Simulation summary

Q: What does hybrid DFT (HSE06) give for P(Si) in a-Si–N–O (40 at.% Si, 40 at.% N and 20 at.% O) (remark: this method missed its lab check in oxides; a learned potential made the glass)?
A: The standard deviation of the vertical 0 → +1 trap level above the valence band edge, taken over sites is 1.01 eV, the standard deviation of the vertical 0 → -1 trap level above the valence band edge, taken over sites is 0.82 eV and the standard deviation of the vertical -1 → 0 trap level above the valence band edge, taken over sites is 0.43 eV.

Q: What does hybrid DFT (HSE06) give for W(Al) in a-La–Al–O (20 at.% La, 20 at.% Al and 60 at.% O) (remark: this method missed its lab check; a learned potential made the glass)?
A: The standard deviation of the vertical 0 → -1 trap level above the valence band edge, taken over sites is 0.24 eV and the standard deviation of the vertical -1 → 0 trap level above the valence band edge, taken over sites is 0.25 eV.

Q: What does hybrid DFT (HSE06) give for Te(Si) in a-Si–N–O (36.4 at.% Si, 18.2 at.% N and 45.5 at.% O) (remark: this method missed its lab check in oxides; a learned potential made the glass; HSE06 spreads holes too much in silica; often inside a band)?
A: The standard deviation of the vertical 0 → +1 trap level above the valence band edge, taken over sites is 0.14 eV and the standard deviation of the vertical 0 → -1 trap level above the valence band edge, taken over sites is 0.43 eV.

Task: estimate the hybrid DFT (HSE06) result for Cu on Ti's site in amorphous TiO2 (remark: this method missed its lab check; a learned potential made the glass).
Answer: standard deviation of the vertical -1 → -2 trap level above the valence band edge, taken over sites 0.07 eV, standard deviation of the vertical -2 → -1 trap level above the valence band edge, taken over sites 0.08 eV and standard deviation of the vertical -3 → -2 trap level above the valence band edge, taken over sites 0.36 eV